1. wurtz-kesterite ZnAg2SiS4, neutral silicon vacancy (VSi), under silicon-rich conditions: DFT-r2SCAN total magnetic moment change ΔM 0.0 μ_B
2. ordered GaSb0.25As0.75 (P-43m), (210) face, top layer a half layer of Ga, then SbAs and, on the other side, top layer a half layer of Ga, then Ga and 2 As: r2SCAN+rVV10 average surface energy of the two slab faces 1.05 J m-2, azimuthally averaged mean surface stress (tensile > 0) 1.4 N/m
3. Ga3In2P4Sb (Imm2): DFT-r2SCAN minimum optical phonon frequency ω_min at the Γ point (imaginary modes negative) 40.26 1/cm
4. GaAgTe4 (P2/m), at 1 GPa: DFT-r2SCAN DOS within ~0.2 eV of EF 0.383 states/eV per atom
5. Ti(0001) on a δ-MoN-type MoN(10−11) substrate: r2SCAN+rVV10 (remark: this method failed its lab check) interface separation energy 5.64 J m-2, work of adhesion (capped at twice the metal surface energy) 4.81 J m-2, contact angle θ 0 degrees
6. Al2GaP3 (Cc), native aluminum interstitial (Al_i): r2SCAN with HSE06 band edges (remark: further charges may be stable) number of singly occupied orbitals in the +3 charge state 0.00, number of singly occupied orbitals in the +2 charge state 1, number of singly occupied orbitals in the +1 charge state 0.00
7. PdNSe2F6 (Cmmm): HSE06+D3(BJ) theoretical band gap 0.00 eV
8. Rb3NpO4(OH)2·H2O (P2_1/c): DFT-r2SCAN splitting of the top two valence bands 0.00 eV
9. ZrMn2Na3Se6 (C2/m): DFT-r2SCAN Zr quadrupolar coupling constant CQ (absolute value) 11.8 MHz, highest nuclear quadrupole resonance frequency of zirconium 3.55 MHz
10. NbCoSi (Pnma): optB86b-vdW DOS within ~0.4 eV of EF 0.543 states/eV per atom
11. SrLa5N6 (C2/m): DFT-r2SCAN C11 185 GPa, C12 83.0 GPa, C13 66.4 GPa, C22 192 GPa, C23 66.5 GPa, C33 208 GPa
12. apatite-type Eu5P3O12Cl: DFT-r2SCAN in-plane (ab) electron effective mass 0.56 m_0, effective mass of electrons along the crystallographic c axis 0.46 m_0
13. AlVB2O6 (R-3), u: 8.2, double counting: following, bands: r2scan, kelvin: 600: r2SCAN+DMFT at 600 K with U = 8.2 eV spectral weight on magnetic ions normalised to the total at the poorer edge of the DMFT energy gap, assigned 0 if there is no gap or a broad band sets it 89 %
14. Sn2ZnAgBa (I-4m2): DFT-r2SCAN occupation n_5s per Sn atom 1.6, band center ε_5s − EF of occupied Sn states -7.42 eV, occupation n_5p per Sn atom 3.6, band center ε_5p − EF of occupied Sn states -2.41 eV
15. Al3GaLa (I4mm), neutral aluminum vacancy (VAl) (5-fold site), 45 atoms/cell: r2SCAN+D4 DOS within ~0.4 eV of EF 0.427 states/eV per atom
16. Cu3TeS4 (Pmn2_1): DFT-r2SCAN intraband plasma frequency 1.89 eV, rms electron group velocity at EF 1.93 ×10⁵ m/s, product of electrical resistivity ρ and carrier mean free path λ 29.1 ×10⁻¹⁶ Ω m², lowest plasma frequency ωp 1.59 eV, highest plasma frequency ωp in any direction 2.14 eV, ρλ along the most favorable axis 24.1 ×10⁻¹⁶ Ω m²
17. Zn(N3)2 (P21/c), electrons: r2SCAN with spin–orbit coupling (remark: The electrons are so heavy that they may hop rather than move in bands, which the calculation assumes) 900 K Seebeck coefficient when doped to 1e+18 carriers per cubic centimeter -783 μV K⁻¹, 900 K Seebeck coefficient when doped to 1e+19 carriers per cubic centimeter -585 μV K⁻¹, 900 K Seebeck coefficient when doped to 1e+20 carriers per cubic centimeter -386 μV K⁻¹, 900 K Seebeck coefficient when doped to 1e+21 carriers per cubic centimeter -185 μV K⁻¹
18. Na2InBiCl6 (R3), on the lattice of Na2InBiBr6: MGGAC directionally averaged hole effective mass (harmonic mean) 1.149 m_0
19. Ti4MnS8 (C2/m): DFT-r2SCAN volume dependence of the magnetic moment, ∂ln m/∂ln V 1.58, B 48.9 GPa
20. Ir12Fe3V (P4/mmm): DFT-r2SCAN occupation n_3d per V atom 3.8, band center ε_3d − EF of occupied V states -2.65 eV, occupation n_3d per Fe atom 6.5, band center ε_3d − EF of occupied Fe states -3.58 eV, occupation n_5d per Ir atom 7.9, band center ε_5d − EF of occupied Ir states -3.55 eV
21. CuMoO4-III (P-1): PBEsol+U (remark: not the ground state) DOS within ~0.4 eV of EF 0.000 states/eV per atom, max. atomic spin moment ms 0.751 μ_B
22. Rh2VNb (P4/mmm): DFT-r2SCAN mean atomic volume 14.7 Å³ per atom
23. Y5Lu3O12 (P1): DFT-r2SCAN Pugh's ductility index (B/G) 2.24, longitudinal speed of sound 6.10 km s⁻¹, shear wave velocity 3.23 km s⁻¹, Debye sound velocity vD 3.61 km s⁻¹, T_Debye 440 K, κ_min 1.2 W m-1 K-1
24. BaCuCrTe3 (P21/m): r2SCAN+rVV10 mean phonon frequency 117 1/cm, Debye temperature ΘD based on the mean phonon frequency ⟨ω⟩ 225 K, largest phonon band gap 25 1/cm, vibrational energy at 0 K 21.8 meV per atom, constant-volume specific heat (Cv, 298 K) 0.228 J/g·K